First-principles data

[r²SCAN] SnMn3Ca3Ge2 (space group P-62m): density = 4.58 g/cm³, cohesive energy = 3.50 eV/atom, states at Fermi level = 0.064 per eV per atom
[r²SCAN] GaNiLuGe (space group Cmcm), no spin: density = 9.17 g/cm³, cohesive energy = 4.58 eV/atom, states at Fermi level = 0.44 per eV per atom
[r²SCAN] thallium tetrafluoroaluminate (space group P4/mmm): density = 6.06 g/cm³, energy above competing phases = 7 meV/atom; vs measured: density 6.09 g/cm³ (tetragonal)
[r²SCAN] LaCoGe (space group P4/nmm): density = 7.08 g/cm³, energy above competing phases = 37 meV/atom, cohesive energy = 4.78 eV/atom, states at Fermi level = 0.43 per eV per atom
[GGA-PBE] rock-salt YAs (space group Fm-3m): density = 5.51 g/cm³, cohesive energy = 5.15 eV/atom, states at Fermi level = 0.11 per eV per atom; vs measured: density 5.59 g/cm³ (cubic), cohesive energy 1043 kJ/mol (heats of formation)
[r²SCAN] LiBrCl2 (space group R-3m): density = 2.70 g/cm³, cohesive energy = 2.42 eV/atom
[r2SCAN+rVV10] cupric selenate (space group P21/m): density = 4.81 g/cm³, energy above competing phases = 10 meV/atom, cohesive energy = 3.76 eV/atom
[r2SCAN+rVV10] Mn3Li2Te4 (space group I-42m): density = 4.46 g/cm³, energy above competing phases = 15 meV/atom, cohesive energy = 3.38 eV/atom